Computed values

We ran HSE on MnNiPdO6 (P312) (remark: doubtful: it includes the strain energy of another functional's geometry) and found that its mixing enthalpy with respect to P-31m MnPd2O6 and P-31m MnNi2O6 is 6.423 meV/atom.